DFT results

[r2SCAN+rVV10] Zr3Te2S4 (space group P3m1): electrons per atom (filled shells, Zr 4d) = 2.7, electrons per atom (filled shells, Te 5s) = 1.8, band centre from the Fermi level (filled shells, Te 5s) = -11.20 eV, electrons per atom (filled shells, Te 5p) = 4.3, band centre from the Fermi level (filled shells, Te 5p) = -2.69 eV, electrons per atom (filled shells, S 3p) = 4.6
[r²SCAN] niobium iridium tin silicide Nb2Ir2SnSi (space group Pm): formation energy = -0.7 eV per atom
[r2SCAN with hybrid band edges] a-Ga0.8Y0.2O1.5 on a GaN substrate (remark: a learned potential made the glass): hole barrier = 1.03 eV
[r2SCAN+rVV10 with HSE06 band edges] CrB4(100)/Zn2SnO4(001) [spinel (100)] interface (remark: this method failed a lab check: a barrier's change between two metals on one substrate): electron barrier = 0.00391 eV, hole barrier = 2.81 eV
[SCAN+rVV10] PdFe4Pt2 intermetallic (space group Cm) (remark: doubtful: it includes the strain energy of another functional's geometry): energy of mixing from PdPt6 and PdFe6 in the C2/m structure = -235.9 meV/atom
[HSE06] AgCuHgGeTe4 (space group I-4), -0.8% uniaxial strain along [110]: calculated smallest direct gap = 0.231 eV
[r2SCAN with spin–orbit coupling] defect chalcopyrite ZnGa2Te4 (space group I-4): undoped conductivity over relaxation time (600 K) = 6.1e-05 ×10¹⁸ per Ω m s, undoped conductivity over relaxation time (900 K) = 0.0055 ×10¹⁸ per Ω m s
[r²SCAN] CoGa4 intermetallic (space group Im-3m), (310) face, half a layer of CoGa2 termination above 2 Ga: tensile surface stress averaged over directions = 0.0 N/m
[HSE06 with spin–orbit coupling] barium calcium magnesium arsenide BaCaMgAs2 (space group Cmc21): undoped Seebeck coefficient (600 K) = -174 μV/K, undoped Seebeck coefficient (900 K) = -162 μV/K
[r²SCAN] copper molybdenum oxide Cu4MoO5 (space group I4): density = 5.48 g/cm³, energy above competing phases = 41 meV/atom, cohesive energy = 4.64 eV/atom
[PBEsol] Ir2CoAl3 intermetallic (space group P4/mmm), neutral Ir monovacancy (V_Ir), 24-atom cell, from the pure elements: formation energy = 2.1 eV
[r²SCAN] Ca2Pd2In intermetallic (space group C2/c): field gradient Vzz (Ca) = 1.94 ×10²¹ V/m², field gradient's asymmetry (Ca) = 0.91, quadrupole coupling size (Ca) = 1.91 MHz, highest NQR line (Ca) = 0.373 MHz, field gradient Vzz (In) = -6.91 ×10²¹ V/m², field gradient's asymmetry (In) = 0.14
[r²SCAN] hafnium tantalum nickel phosphide HfTaNiP (space group P21/m): elastic constant (C44) = 147 GPa, elastic constant (C55) = 115 GPa, elastic constant (C66) = 123 GPa, elastic constant (C15) = -1.6 GPa, elastic constant (C25) = 12.5 GPa, elastic constant (C35) = -29.4 GPa
[PBEsol] Sc2As (space group P4/nmm): density of states within about 0.2 eV of the Fermi level = 0.767 states/eV per atom, shear modulus (Hill average) = 61.14 GPa, Young's modulus (Hill average) = 150.0 GPa, elastic constant C11 = 155.0 GPa, elastic constant C12 = 55.93 GPa, elastic constant C13 = 47.43 GPa
[r²SCAN] titanium platinum nitride Ti3PtN (space group Pm-3m): volume = 14 Å³ per atom
[HSE06 with spin–orbit coupling] indium tantalum oxide InTaO4 (space group C2/m), free holes: Seebeck coefficient at 600 K (doping 1e+18 per cm³) = 779 μV/K, Seebeck coefficient at 600 K (doping 1e+19 per cm³) = 581 μV/K, Seebeck coefficient at 600 K (doping 1e+20 per cm³) = 383 μV/K, Seebeck coefficient at 600 K (doping 1e+21 per cm³) = 193 μV/K
[r2SCAN with HSE06 band edges] PbB4O7 (space group Pmn21), Cl at the O position (Cl_O), site 2a at 0 0.76 0.39, in the growth that favours it most (remark: further charges may be stable): formation energy with Fermi level in mid gap = 3.02 eV
[r²SCAN] Ca6GaSn2 intermetallic (space group P-62m): states at the Fermi level = 0.29 per eV per atom
[r²SCAN] Sc2Zr2Mn3Fe3Ru2 (space group P-6m2): formation energy = -0.3 eV per atom
[r2SCAN+DMFT at 600 K with a fixed double counting, paramagnetic] Co3Zn intermetallic (space group Pm-3m), double counting: fixed, bands: r2scan, kelvin: 600: paramagnet's gap by DMFT = 0.0 eV, paramagnet's largest lasting local moment along one axis by DMFT = 0.58 μB, largest instantaneous local moment along one axis by DMFT = 1.49 μB
[r²SCAN] NbGaSb (space group P4/nmm): field gradient Vzz (Nb) = -3.90 ×10²¹ V/m², field gradient's asymmetry (Nb) = 0.00, quadrupole coupling size (Nb) = 30.2 MHz, highest NQR line (Nb) = 5.03 MHz, field gradient Vzz (Ga) = -7.34 ×10²¹ V/m², field gradient's asymmetry (Ga) = 0.00
[HSE06] thallium copper thorium telluride TlCuThTe3 (space group Cmcm): calculated band gap = 1.6 eV
[r2SCAN+U] barium copper ruthenium oxide Ba2Cu2RuO6 (space group Cm): energy above hull = 94 meV/atom, density = 6.38 g/cm³
[r2SCAN+rVV10] C20H24CoN14O4 (space group P-1): electrons per atom (filled shells, Co 3d) = 7.2, band centre from the valence band top (filled shells, Co 3d) = -1.73 eV, electrons per atom (filled shells, C 2p) = 2.7, band centre from the valence band top (filled shells, C 2p) = -5.82 eV, electrons per atom (filled shells, O 2p) = 5.0, band centre from the valence band top (filled shells, O 2p) = -5.22 eV
[PBEsol] thallium chromium osmium oxide TlCrOsO6 (space group P312), (11-20) face, 7.6 Å film: largest spin moment on one atom = 1.150 μB
[r²SCAN] MgLaCu (space group P4/nmm): lattice constant a = 4.186 Å, lattice constant c = 8.150 Å, density = 5.272 g/cm³, mean distance to the nearest neighbour = 2.907 Å
[r²SCAN] Zr2FeAg intermetallic (space group P4/mmm): mean interband ε2 from 800 to 2500 nm = 37
[r2SCAN+rVV10] rubidium magnesium tin telluride Rb2MgSnTe4 (space group I-42m): mean electron effective mass = 0.44 electron masses
[r²SCAN] magnesium zinc titanium oxide MgZnTi2O6 (space group R3): field gradient Vzz (Mg) = 0.27 ×10²¹ V/m², field gradient's asymmetry (Mg) = 0.00, quadrupole coupling size (Mg) = 1.32 MHz, highest NQR line (Mg) = 0.395 MHz, field gradient Vzz (Zn) = 2.33 ×10²¹ V/m², field gradient's asymmetry (Zn) = 0.00
[r²SCAN] hafnium palladium arsenide Hf6PdAs2 (space group P-62m): states at Fermi level with spin-orbit coupling = 0.54 per eV per atom
[r2SCAN with spin–orbit coupling] titanium nickel antimonide Ti3Ni4Sb4 (space group I-42m), free holes (remark: The undoped crystal's own electrons and holes change the coefficient by 10 μV/K or more up to 10¹⁸ per cm³ at 600 K and up to 10²⁰ at 900 K, and the second set's often at heavier doping and lower temperature too. Those values, of which some even have their sign reversed, hang on the gap, and on giving electrons and holes the same relaxation time. HSE06 gives these bands a gap of 0.81 eV): Seebeck coefficient at 900 K (doping 1e+18 per cm³) = -41 μV/K, Seebeck coefficient at 900 K (doping 1e+19 per cm³) = 221 μV/K, Seebeck coefficient at 900 K (doping 1e+20 per cm³) = 396 μV/K, Seebeck coefficient at 900 K (doping 1e+21 per cm³) = 216 μV/K
[r2SCAN+rVV10] CsCl-type RhGa(210): surface energy = 1.9 J/m²